First-principles data

Sc4Te3Se in Cmmm was studied in DFT-HSE06, where its calculated energy gap equals 0.00 eV.
Within r2SCAN+rVV10 shifted to the HSE06 gap, LiTl2PaSe4 in P2/m is found to have a calculated offset of the absorption onset above the band gap of 0.88 eV, a photon energy at which the direct absorption coefficient reaches 10 μm⁻¹ of 2.84 eV, a 589 nm absorption coefficient due to k-conserving transitions of 0.048 per μm and a η$_{max}$ of an ideal 0.5 μm thick solar cell (direct transitions only) of 9.4 %.
Within DFT (LDA), MoNiAl2 in Fm-3m is found to have an average volume per atom of 12.8 A^3/atom.
MnInCr4S8 (manganese indium chromium sulfide) in F-43m was studied in DFT-r2SCAN, where its F$_{vib}$(50 K) equals 43 meV/atom, its F$_{vib}$(100 K) equals 41 meV/atom, its F$_{vib}$(200 K) equals 28 meV/atom, its F$_{vib}$(298 K) equals 5 meV/atom, its F$_{vib}$(600 K) equals -105 meV/atom and its F$_{vib}$(1000 K) equals -309 meV/atom.
Within r2SCAN shifted to the HSE06 gap, AgRb$_{6}$F$_{8}$ in P$\bar{1}$, no. 2 is found to have a refractive index n for 589 nm light polarised at 28° to the c axis of 1.46, a refractive index n at 38° from [100] (λ = 589 nm) of 1.52 and a refractive index at 589 nm in a direction 4° from the b axis of 1.52.
The Cu$_{i}$ defect in sulvanite NbCu$_{3}$Te$_{4}$ was studied in r2SCAN+rVV10 with HSE06 band edges, where its (0/+1) donor level above the valence band equals 1.23 eV and its (0/+1) donor level below the conduction band equals 0.29 eV.
Within DFT (LDA), the (11-20) surface of InAl2P2Sb in P3m1 (6.1 Å film) is found to have a calculated minimum direct band gap of 0.211 eV.
Sn$_{3}$S$_{2}$Te in Immm, no. 71 (on the lattice of Pb3S2Te) was studied in DFT-HSE06, where its calculated energy gap equals 0.00 eV.
Within r2SCAN+rVV10, AlY$_{2}$Te in Cmcm, no. 63 is found to have a mean Bader charge on yttrium atoms of 1.54 e, a mean Bader charge on aluminum atoms of -1.57 e and a mean Bader charge on tellurium atoms of -1.51 e.
Within DFT-PBEsol, Y$_{5}$Ge$_{3}$ in P6$_{3}$/mcm, no. 193 (at 3 GPa) is found to have an average volume per atom of 23.4 A^3/atom.
CsAcTe$_{2}$O$_{6}$ in C2/c, no. 15 was studied in DFT-r2SCAN, where its V$_{zz}$ at the Te nucleus equals -42.0 ×10²¹ V/m² and its (V$_{xx}$ − V$_{yy}$)/V$_{zz}$ at the Te site equals 0.29.
Within DFT-PBEsol, PdFeCaGe$_{2}$ in I$\bar{4}$m2, no. 119 (remark: not the ground state) is found to have a c$_{44}$ of 47.38 GPa and a maximum atom-resolved spin moment of 1.666 μB.
A self-trapped electron in Y$_{2}$SrO$_{4}$ in Fd$\bar{3}$m, no. 227 was studied in DFT-r2SCAN (remark: no self-trapped carrier was found), where its self-trapping energy equals 0.00 eV.
ScMnRh6 in P4/mmm was studied in DFT-r2SCAN, where its heat of formation equals -0.42 eV atom⁻¹.
MgSrBa$_{6}$ in I4/mmm, no. 139 was studied in DFT-r2SCAN, where its average volume per atom equals 58.8 A^3/atom.
HgAg$_{2}$GeF$_{8}$ in P2/m, no. 10 was studied in DFT-r2SCAN, where its occupation n_4d per Ag atom equals 9.9, its occupied Ag 4d band center relative to the valence band maximum equals -0.71 eV, its occupation n_5d per Hg atom equals 9.8, its occupied Hg 5d band center relative to the valence band maximum equals -5.64 eV, its occupation n_4s per Ge atom equals 0.5 and its occupied Ge 4s band center relative to the valence band maximum equals -9.09 eV.
Within DFT-r2SCAN, AuY$_{6}$Se$_{3}$S$_{2}$ in C2/m, no. 12 is found to have an average volume per atom of 23.5 A^3/atom.
Al$_{2}$ZnRh in I$\bar{4}$m2, no. 119 was studied in DFT-r2SCAN, where its average interband dielectric loss factor ε″ over the 800–2500 nm band equals 15.
TiMn$_{2}$O$_{5}$(001) in Cmcm, no. 63 (slab: large) was studied in the study of adsorption in HSE06+D4 (starting from r2SCAN's structures), where its ΔE$_{ads}$(OH) at the HSE06-D4 level equals 1.51 eV.
Within r2SCAN+rVV10, Nb$_{2}$CoS$_{6}$ in P$\bar{1}$, no. 2 (at 600 K) is found to have a lattice contribution to the thermal conductivity parallel to a of 1.4 W/(m·K), a κ$_{L}$,b of 8.6 W/(m·K) and a lattice thermal conductivity κ$_{l}$ in the c direction of 3.8 W/(m·K).
Within r2SCAN with HSE06 band edges, the Ni$_{2}$Si/Si(001) interface, with interfacial P (remark: this method failed its lab check) is found to have a φ$_{Bn}$ of 0.52 eV and a φ$_{Bp}$ of 0.60 eV.
V$_{2}$TiO$_{7}$ in Pa$\bar{3}$, no. 205 was studied in DFT-r2SCAN, where its d$_{NN}$(V–O) equals 1.68 Å and its d$_{NN}$(Ti–O) equals 1.94 Å.
In2F3 in C2/m was studied in DFT-HSE06, where its calculated energy gap equals 1.72 eV.
The V$_{W}$ defect in WSrON$_{2}$ in P1, no. 1 (site 1a at 0.64 0.62 0.11) was studied in r2SCAN with HSE06 band edges (remark: further charges may be stable), where its emission bandwidth at room temperature for hole capture by a center of charge -2 equals 0.34 eV.
Within DFT-r2SCAN, Ni$_{3}$TaMg$_{2}$Sb$_{3}$ in Cc, no. 9 is found to have an elastic stiffness C44 of 71.8 GPa, an elastic stiffness C55 of 71.8 GPa, an elastic stiffness C66 of 72.4 GPa, an elastic stiffness C15 of -0.4 GPa, an elastic stiffness C25 of 0.0 GPa and an elastic stiffness C35 of -0.6 GPa.
RhRu$_{7}$ in P$\bar{6}$m2, no. 187 was studied in r2SCAN+rVV10, where its DOS near E$_{F}$ (about ±0.2 eV) equals 0.799 states/eV per atom.
Within r2SCAN+U+rVV10, CsCrVCl6 in P312 is found to have a Cr quadrupolar coupling constant C$_{Q}$ (absolute value) of 1.26 MHz, a highest-frequency Cr NQR line of 0.632 MHz, a V$_{zz}$ at the V nucleus of 0.55 ×10²¹ V/m², a (V$_{xx}$ − V$_{yy}$)/V$_{zz}$ at the V site of 0.00, a V quadrupolar coupling constant C$_{Q}$ (absolute value) of 0.693 MHz and a highest-frequency V NQR line of 0.149 MHz.
Ag$_{5}$Pd$_{2}$Ca$_{4}$ in P2/m, no. 10 was studied in DFT-r2SCAN, where its real dielectric function ε$_{1}$(633 nm) equals -7.4 and its ε$_{2}$ at 633 nm equals 11.
Within r2SCAN+rVV10, MgH$_{10}$As$_{4}$O$_{16}$ in P$\bar{1}$, no. 2 is found to have a calculated energy gap of 4.66 eV.
In$_{2}$Zn$_{2}$As$_{2}$SeS in Pm, no. 6 (1 + 1 superlattice) was studied in SevenNet-0 (machine-learned potential), where its heat of formation equals -0.43 eV atom⁻¹.
InAuLa in Pnma, no. 62 was studied in DFT-r2SCAN, where its lattice parameter a equals 7.721 Å, its unit-cell parameter b equals 4.827 Å, its c-axis lattice parameter equals 8.254 Å, its ρ$_{calc}$ equals 9.732 g/cm³, its avg. NN distance r$_{NN}$ equals 2.945 Å and its minimum atomic pair distance r$_{min}$ equals 2.805 Å.
Cs4AuCl3 in Cmmm was studied in r2SCAN+rVV10 shifted to the HSE06 gap, where its refractive index in the long-wavelength limit equals 1.73, its high-frequency dielectric constant ε$_{∞}$ equals 3.00, its refractive index at 589 nm equals 1.79, its zero-frequency electronic birefringence Δn(0) equals 0.004, its Δn at 589 nm equals 0.008 and its Abbe number V$_{d}$ equals 19.